Computed values

We ran r2SCAN meta-GGA on intermetallic MgTaRuRh [F-43m, No. 216] and found that its enthalpy of formation is -0.6 eV/atom.
We ran r²SCAN+rVV10 on Ca2PbSiO4I2 [P-1] and found that its enthalpy of formation is -2.5 eV/atom.
We ran r2SCAN meta-GGA on intermetallic W$_{2}$FeIr$_{9}$ [P4/mmm, No. 123] and found that its enthalpy of formation is -0.3 eV/atom.
We ran r²SCAN+rVV10 on Ba$_{4}$SbPCl$_{2}$ [P2/m, No. 10] and found that its enthalpy of formation is -1.9 eV/atom.
When C13H12BrCl2NO5 [P-1] is calculated with r²SCAN+rVV10, the enthalpy of formation is -0.3 eV/atom.
When CaNiIn2O5 [C2/m] is calculated with r²SCAN+U, the enthalpy of formation is -2.1 eV/atom.
We ran r2SCAN meta-GGA on wurtzite-derived beryllium silicon nitride and found that its enthalpy of formation is -1.4 eV/atom.
When Hg$_{4}$Be$_{2}$Te$_{5}$Se [Cm, No. 8] is calculated with r2SCAN meta-GGA, the enthalpy of formation is -0.3 eV/atom.
We ran r2SCAN meta-GGA on Pd$_{2}$AsTe [P-6m2, No. 187] and found that its enthalpy of formation is -0.3 eV/atom.
We ran r2SCAN meta-GGA on intermetallic PdPtSn [P2$_{1}$/m, No. 11] and found that its enthalpy of formation is -0.5 eV/atom.
We ran r2SCAN meta-GGA on the gold arsenide AuAs [P4$_{2}$/mmc, No. 131] and found that its enthalpy of formation is 0.0 eV/atom.
We ran HSE06+D3(BJ) on C$_{30}$H$_{12}$O$_{4}$ [P-1, No. 2] (remark: doubtful: it includes the strain energy of another functional's geometry) and found that its enthalpy of formation is -0.1 eV/atom.